Computed values

Task: estimate the r2SCAN result for orthorhombic Ca2ZnHfS5 (#36) (remark: without LO-TO splitting).
Answer: highest zone-center phonon frequency 362 cm⁻¹

Q: What does r2SCAN give for tetragonal Sn2GeO6 (#136)?
A: The density is 6.74 g/cm³, the energy above competing phases is 28 meV/atom and the cohesive energy is 4.87 eV/atom.

Task: estimate the r2SCAN result for trigonal SrMg3Al8 (#156).
Answer: resistivity times mean free path along worst axis 19.8 ×10⁻¹⁶ Ω m²

Q: What does OFR2 give for the (101) surface of TaNbC2 (I41/amd) (11.9 Å film)?
A: The work function is 3.65 eV.

Q: What does r2SCAN give for tetragonal Y4CuZn3 (#123)?
A: The plasma frequency is 3.76 eV, the rms Fermi velocity is 3.79 ×10⁵ m/s, the resistivity times mean free path is 14.3 ×10⁻¹⁶ Ω m², the lowest plasma frequency is 3.40 eV, the highest plasma frequency is 3.92 eV and the resistivity times mean free path along best axis is 13.3 ×10⁻¹⁶ Ω m².

Q: What does r2SCAN give for tetragonal SrNiCuGe2 (#119)?
A: The electrons per atom (filled shells, Ge 4p) is 3.4 and the band centre from the Fermi level (filled shells, Ge 4p) is -2.93 eV.

Task: estimate the PBEsol result for the monoclinic V9Ir(100) surface (#12) (slab thickness = 6.0 Å).
Answer: mean distance to the nearest neighbour 2.460 Å, distance between the film's outermost nuclei 4.642 Å and shortest distance between two atoms 2.375 Å

When undoped HfS3 (ZrSe3 type, P21/m) is measured, the optical gap is 2.8 eV (optical absorption).
Task: estimate the MVS result for Hf-site Bi (BiHf) in monoclinic HfS3 (#11) (1 in every 8 substituted).
Answer: calculated widest gap near the Fermi level 1.344 eV

Q: What does r2SCAN+rVV10 give for hexagonal Ra3MnN3 (#176)?
A: The electrons outside the atoms per formula unit is 0.10.

Q: What does r2SCAN + SOC give for Ba3TiS5 (I4/mcm)?
A: The undoped Seebeck coefficient (900 K) is 492 μV/K.

Q: What does r2SCAN give for Pd4AgAl (P4/mmm)?
A: The colour CIELAB (L*) is 79, the colour CIELAB (a*) is 2, the colour CIELAB (b*) is 3 and the colour CIELAB (C*) is 4.

Q: What does r2SCAN+rVV10 give for monoclinic Ba2Mg2Bi3 (#12)?
A: The hole mass (along b) is 0.19 m_e, the hole mass (at 5° from the normal to the ab plane) is 0.67 m_e and the hole mass (at 5° from a) is 3.4 m_e.

Task: estimate the r2SCAN+U+rVV10 result for trigonal CsSrCrCl6 (#149).
Answer: mean Bader basin volume (Cs) 39.1 Å³, mean Bader basin volume (Sr) 19.1 Å³, mean Bader basin volume (Cr) 9.2 Å³ and mean Bader basin volume (Cl) 33.7 Å³

Task: estimate the r2SCAN+rVV10 result for triclinic C7H2BrF4NO (#2).
Answer: bulk over shear modulus 2.14, longitudinal sound speed 3.30 km/s, transverse sound speed 1.77 km/s, mean sound speed 1.98 km/s, Debye temperature 261 K and minimum lattice thermal conductivity 0.75 W/(m K)

Task: estimate the r2SCAN result for cubic MgPtBi (#216).
Answer: nearest neighbours (Mg–Pt) 2.80 Å and nearest neighbours (Pt–Bi) 2.80 Å

Task: estimate the r2SCAN result for tetragonal ZrPdAl5 (#123) (remark: metallic, and in good metals electrons carry most of the heat).
Answer: bulk over shear modulus 1.80, longitudinal sound speed 6.61 km/s, transverse sound speed 3.73 km/s, mean sound speed 4.15 km/s, Debye temperature 480 K and minimum lattice thermal conductivity 1.2 W/(m K)